Computed values

gamma-manganese(III) oxide hydroxide (P2$_{1}$/c, no. 14)
functional: r2SCAN+U
unit-cell volume: 136.5 Å³
number of atoms in the cell: 16

InGa$_{4}$Al$_{3}$Sb$_{8}$ (R3m, no. 160)
functional: PET-MAD-S 1.6 (machine-learned potential)
unit-cell volume (hexagonal axes): 1434 Å³
number of atoms in the cell: 48

InGaSSe (P-6m2, no. 187)
functional: PET-OMAD-S+D3(BJ) (machine-learned potential)
unit-cell volume (8 atoms): 189.0 Å³

KYS$_{2}$ (R-3m, no. 166)
functional: PET-OMAD-S (machine-learned potential)
unit-cell volume (hexagonal axes): 300.0 Å³
number of formula units Z: 3

TiNb2TaC4 (Pmmm)
functional: PET-MAD-S 1.6 (machine-learned potential)
unit-cell volume (Z = 1): 87.67 Å³

NaRa$_{2}$IO$_{6}$ (R-3m, no. 166)
functional: DFT-r2SCAN
unit-cell volume (hexagonal axes, Z = 6): 930.6 Å³
volume per atom: 15.51 Å³

Sc$_{2}$PS (Pmmn, no. 59)
functional: DFT-PBEsol
unit-cell volume: 140.9 Å³
number of formula units Z: 2

AsPTe3 (P2/m)
functional: PET-MAD-S 1.6+D3(BJ) (machine-learned potential)
unit-cell volume (10 atoms): 268.5 Å³

VC$_{7}$S$_{2}$ (P3, no. 143)
functional: DFT-r2SCAN
unit-cell volume (Z = 4): 499.6 Å³

Co$_{2}$TlS$_{2}$ (I4/mmm, no. 139)
functional: PET-OMat-S (machine-learned potential)
unit-cell volume (Z = 2): 181.6 Å³

IF7 (Aea2)
functional: r2SCAN+rVV10
unit-cell volume (32 atoms): 441.0 Å³

ScInGa$_{2}$S$_{6}$ (P3$_{1}$, no. 144)
functional: DFT-r2SCAN
unit-cell volume (30 atoms): 714.6 Å³
volume per atom: 23.82 Å³

SrLuCo$_{4}$Ge$_{4}$ (Cmmm, no. 65)
functional: PET-OMat-S (machine-learned potential)
unit-cell volume (Z = 2): 328.1 Å³

Cs$_{2}$TeS$_{2}$ (Cmc2$_{1}$, no. 36)
functional: DFT-PBEsol
unit-cell volume (20 atoms): 682.7 Å³

Ag3Mg4F12 (Im-3)
functional: DFT-r2SCAN
unit-cell volume: 464.7 Å³
number of atoms in the cell: 38

MgZn$_{2}$O$_{3}$ (Cmc2$_{1}$, no. 36)
functional: DFT-r2SCAN
unit-cell volume (24 atoms): 283.4 Å³
volume per atom: 11.81 Å³

In$_{2}$AlN$_{3}$ (P-3m1, no. 164)
functional: r2SCAN+D4
unit-cell volume (Z = 1): 66.38 Å³
volume per atom: 11.06 Å³

BaH$_{2}$S$_{4}$ (P2$_{1}$, no. 4)
functional: rev-vdW-DF2
unit-cell volume (Z = 2): 289.5 Å³

BeSiAsP (Cc, no. 9)
functional: DFT-r2SCAN
unit-cell volume: 284.3 Å³
number of atoms in the cell: 16

TaCo (P4/mmm, no. 123)
functional: SevenNet-l3i5 (machine-learned potential)
remark: doubtful: it relaxed to a cell whose proportions differ from the given one's by over 8%
unit-cell volume (Z = 1): 28.68 Å³
volume per atom: 14.34 Å³

La2Zn2GeSn (P-6m2)
functional: SCAN+rVV10
unit-cell volume (6 atoms): 145.4 Å³

HfTaGe (P4/nmm, no. 129)
functional: DFT-r2SCAN
unit-cell volume: 109.3 Å³
number of atoms in the cell: 6
volume per atom: 18.21 Å³

LiLuTe$_{2}$ (P-3m1, no. 164)
functional: r2SCAN+D3(BJ)-ATM
unit-cell volume: 108.6 Å³
number of formula units Z: 1
volume per atom: 27.14 Å³

CuTe$_{2}$Br (P2$_{1}$/c, no. 14)
functional: PBE+D3(BJ)
unit-cell volume: 439.8 Å³
number of atoms in the cell: 16